Within r2SCAN, monoclinic Dy2O3 (space group C2/m) is found to have a dimensionless Fröhlich hole–LO-phonon coupling strength of 5.1 and a Fröhlich α for electrons of 3.1.